AlPd2Pt5 [Pbam] / DFT-r2SCAN / bare Drude plasma energy: 3.66 eV / smallest principal Drude plasma energy ħω_p: 3.12 eV / lowest-energy plasmon: 22.40 eV / −Re(ε)/Im(ε) at a wavelength of 633 nm: 0.70 / solar absorptance of an opaque sample: 27 % / visible light transmittance of a 10 nm film: 18 %
zinc cyanamide [I-42d], In substituting for Zn (In_Zn) / r²SCAN with HSE06 band edges / zero-phonon energy for hole capture at a centre of charge -1: 2.82 eV / E_rel (h⁺ capture at q = -1): 1.12 eV / mean phonon energy of the q → q + 1 hole-capture transition with q = -1: 60 meV / lower bound on the electron–phonon coupling strength (Huang–Rhys S) for hole capture at defect charge -1: 18.8 / classical barrier for nonradiative hole capture in charge state -1: 0.64 eV / free-to-bound emission peak (radiative hole capture, initial q = -1): 1.70 eV
HgPb2Br4 [C2/m] / DFT-PBEsol / hole effective mass (harmonic mean over directions): 0.318 m₀ / Hill-averaged shear modulus GH: 4.67 GPa / polycrystalline Young's modulus (Hill): 12.15 GPa / Poisson's ratio from the Hill-averaged bulk and shear moduli: 0.300 / polycrystalline P-wave velocity: 1.645 km s⁻¹
SrTa3O4 [Ama2] / DFT-r2SCAN / density ρ: 10.26 g/cm3 / decomposition energy ΔEd (compound minus competing phases): 82 meV atom⁻¹ / energy of cohesion: 7.12 eV/atom / total density of states (TDOS) at EF: 0.13 per eV per atom
alpha-germanium selenide [Pnma] / HSE06 + spin-orbit coupling / undoped electrical conductivity over relaxation time at 900 K: 0.0042 ×10¹⁸ per Ω m s
BiGaMg2 [P4/mmm] / DFT-r2SCAN / density of states at the Fermi energy: 0.30 per eV per atom
Pt3Sb [I4/mmm] / DFT-r2SCAN / shortest Pt–Pt bond length: 2.78 Å / shortest Pt–Sb distance: 2.79 Å
ordered Sr0.5Ca0.5In2O4 [R3m] / DFT-r2SCAN / K0: 128 GPa
ordered Hf0.5Ti0.5Si2 [F222], -1.2% (001) biaxial strain / DFT-r2SCAN / volume: 14.7 Å³ per atom
Ag3Ga7Zn [C2/m] / DFT-r2SCAN / calculated E_gap: 0.00 eV
a-Si:H (49 at.% H, 1.983 g/cc) / r²SCAN+rVV10 (remark: a learned potential made the glass) / Cahill-Watson-Pohl minimum thermal conductivity at T = 300 K: 1.2 W/m·K / Cahill-Pohl minimum thermal conductivity at high temperature: 1.5 W/m·K / longitudinal wave velocity: 6.69 km s⁻¹ / vT: 3.67 km s⁻¹
Bi2MgO4 [P42/mbc] / DFT-r2SCAN / energy above the convex hull: 10 meV atom⁻¹ / energy of cohesion: 4.28 eV/atom / density ρ: 7.43 g/cm3 / ΔHf (incl. SOC): -1.651 eV/atom
AtCa2NiO6 [P21/c] / r²SCAN+U / worst-axis ρ0λ: 752 ×10⁻¹⁶ Ω m² / transport spin polarization Pt: 48 %
CaF9Fe3 [P21/m] / r²SCAN+U / single-crystal elastic constant C44: 22.6 GPa / single-crystal elastic constant C55: 51.0 GPa / single-crystal elastic constant C66: 18.1 GPa / single-crystal elastic constant C15: -2.9 GPa / single-crystal elastic constant C25: 5.6 GPa / single-crystal elastic constant C35: 11.5 GPa
AgAlBa3 [P21/m] / DFT-r2SCAN / single-crystal elastic constant C46: -0.5 GPa
LiMo2NpO8 [C2] / r²SCAN+U / heat of formation: -2.42 eV/atom
LaPdSiN [P4/nmm] / DFT-r2SCAN / La 5d partial density of states at the Fermi level per eV per La atom: 0.46 / La 4f partial density of states at the Fermi level per eV per La atom: 0.11 / Pd 4d partial density of states at the Fermi level per eV per Pd atom: 0.40 / Si 3p partial density of states at the Fermi level per eV per Si atom: 0.38 / N 2p partial density of states at the Fermi level per eV per N atom: 0.13
manganese aluminum [I41/amd] / DFT-r2SCAN / mean atoms-in-molecules (AIM) charge on Mn: -0.55 e / mean atoms-in-molecules (AIM) charge on Al: 0.55 e
FeIrO5 [P-1] / r²SCAN+U / electron occupation of the 3d subshell per iron atom: 5.6 / centre of gravity of the occupied Fe 3d states with respect to the Fermi energy: -5.92 eV / electron occupation of the 5d subshell per iridium atom: 5.9 / centre of gravity of the occupied Ir 5d states with respect to the Fermi energy: -5.58 eV / electron occupation of the 2p subshell per oxygen atom: 4.8 / centre of gravity of the occupied O 2p states with respect to the Fermi energy: -3.49 eV
Cl6KRbTc [P-31c] / r²SCAN+rVV10 / largest local spin moment inside an integration sphere: 2.07 Bohr magnetons
O6Pt3Zn [Cmmm], H at an interstitial site (H_i), atomic chemical potentials pinned by the products of host decomposition / r²SCAN with HSE06 band edges / energy of formation for net charge +1 with the electron chemical potential at the VBM: 0.57 eV / energy of formation for net charge 0 with the electron chemical potential at the VBM: 1.75 eV
Ag3KNa2P2 [R-3m] / DFT-r2SCAN / conduction-band density-of-states effective mass: 1.3 m₀ / effective density of states in the conduction band at 300 K: 3.8e+19 cm^-3 / spacing of the two lowest CBs: 0.86 eV / hole effective mass mh*: 0.52 m₀ / m*_DOS,h: 0.86 m₀ / 300 K effective density of valence-band states NV: 2e+19 cm^-3
BaPdP2 [Cmcm] / DFT-r2SCAN / volume-normalized absorption cross section of a small nanosphere in water (400–700 nm): 25 μm²/μm³ / volume-normalized absorption cross section of a small nanosphere in water (700–1350 nm): 6.9 μm²/μm³
BaPbGa2Al2Se8 [P422] / rVV10 (remark: doubtful: it includes the strain energy of another functional's geometry) / heat of formation: -0.91 eV/atom
GaS [C2/m] / r²SCAN+rVV10 / barrier height for layer gliding: 1.17 meV/Å^2 / energy barrier for interlayer sliding at the more resistant gap if two exist: 1.17 meV/Å^2
Au2CaGa2Zn [P-3m1] / DFT-r2SCAN / Ca 3d partial density of states at the Fermi level per eV per Ca atom: 0.38 / Au 5d partial density of states at the Fermi level per eV per Au atom: 0.081 / Zn 3d partial density of states at the Fermi level per eV per Zn atom: 0.008 / Ga 4s partial density of states at the Fermi level per eV per Ga atom: 0.042 / Ga 4p partial density of states at the Fermi level per eV per Ga atom: 0.45
LaY7O12 [C2/c] / DFT-r2SCAN / single-crystal elastic constant C11: 236 GPa / single-crystal elastic constant C12: 111 GPa / single-crystal elastic constant C13: 91.4 GPa / single-crystal elastic constant C22: 213 GPa / single-crystal elastic constant C23: 112 GPa / single-crystal elastic constant C33: 231 GPa
AgAsSeS [R3m] / DFT-HSE06 / heat of formation: -0.05 eV/atom
IrMgRhSn [F-43m] / DFT-r2SCAN / plasma frequency ωp: 4.57 eV / square root of the mean-square Fermi velocity: 5.33 ×10⁵ m/s / ρ·λ: 16.6 ×10⁻¹⁶ Ω m²
MgCrF5 [P212121] / r²SCAN+U shifted to the HSE06 gap / index of refraction for a-polarized light (589 nm): 1.50 / nb(589 nm): 1.51 / refractive index for 589 nm light polarised parallel to the c-axis: 1.51
Hf2N2Ti [C2/m], dilute Mn dopant / DFT-r2SCAN (remark: it replaces Ti; with a chemical potential of -0.54 eV for the replaced atom) / heat of solution with respect to the pure elemental solute: 0.85 eV
a-SiC (atomic ratio Si:C = 62:38, 2.430 g/cc) / r²SCAN+rVV10 (remark: a learned potential made the glass; this method failed its lab check; its conductivities tend to be low) / thermal conductivity at 300 K from Allen-Feldman theory: 0.889 W/m·K / thermal diffusivity at 300 K: 0.486 mm²/s